First-principles data

DD-RSH-CAM predicts that C on O's site in ceria (CeO2) [Fm-3m] (remark: further charges may be stable) has a lattice reorganization energy λ (h⁺ capture, initial q = -1) of 0.78 eV, a mean energy of the phonons coupled to hole capture by a centre of charge -1 of 48 meV, a Huang–Rhys factor S (lower bound, hole capture, q = -1) of 16.1, a classical hole capture barrier (q = -1) of 1.82 eV and a PL band maximum ħω_max for radiative capture of a VBM hole in charge state -1 of 2.38 eV.
r2SCAN with HSE06 band edges gives the point defect C_O in CuNbO3 [P21/c, no. 14] (4e site (0.05, 0.06, 0.81)) a lattice reorganization energy λ (h⁺ capture, initial q = -1) of 0.33 eV, a mean energy of the phonons coupled to hole capture by a centre of charge -1 of 48 meV, a Huang–Rhys factor S (lower bound, hole capture, q = -1) of 7.0 and an emission bandwidth at room temperature for hole capture by a center of charge -1 of 0.35 eV.